Computed values

## ordered Ga0.5Al0.5N in No. 26, N 1s core electrons
HSE06 results
core-electron binding energy (CEBE) measured from the VB top: 394.14 eV

## dehydroxylated pyrophyllite (Al2Si4O11) in P-1, Al 2p core level, reference: aluminium, in space group 225
r²SCAN results
core-electron binding energy (CEBE) measured from the VB top: 72.70 eV
core-electron binding energy shift (ΔCEBE): 0.00 eV
core-level binding energy shift due to initial-state effects: -2.93 eV
screening correction to the initial-state core-level shift: 2.93 eV

## chalcopyrite-ordered In0.5Ga0.5As, Ga 2p core electrons, reference: gallium, in space group 64
r²SCAN results
core-electron binding energy (CEBE) measured from the VB top: 1116.62 eV
core-electron binding energy shift (ΔCEBE): 0.22 eV
core-level binding energy shift due to initial-state effects: -0.35 eV
screening correction to the initial-state core-level shift: 0.57 eV

## Lu2Sn2O7 (lutetium stannate) in No. 227, Sn 3d5/2 core electrons
HSE06 results
core-electron binding energy (CEBE) measured from the VB top: 480.78 eV

## β-zinc pyrovanadate in No. 12, Zn 2p3/2 core electrons
HSE06 results
core-electron binding energy (CEBE) measured from the VB top: 1016.14 eV

## γ-indium(II) selenide in No. 160, Se 3d5/2 core electrons
HSE06 results
core-electron binding energy (CEBE) measured from the VB top: 53.06 eV

## BaLa2O4 in No. 62, Ba 3d5/2 core electrons
HSE06 results
core-electron binding energy (CEBE) measured from the VB top: 773.57 eV